Calculated properties

Crystal	Symmetry	System	Functional	Remark	Maximum PF/τ at 300 K with a Seebeck coefficient of at least 100 μV/K in magnitude [×10¹⁰ W/(m K² s)]	Maximum PF/τ at 600 K with a Seebeck coefficient of at least 100 μV/K in magnitude [×10¹⁰ W/(m K² s)]
PtGeSe3	C2/m	electrons	r2SCAN + spin-orbit coupling	The undoped crystal's own electrons and holes change the coefficient by 10 μV/K or more up to 10¹⁸ per cm³ at 900 K, and the second set's often at heavier doping and lower temperature too. Those values hang on the gap, and on giving electrons and holes the same relaxation time. r2SCAN usually makes a gap too narrow. HSE06 gives these bands a gap of 1.34 eV	2.6	7.6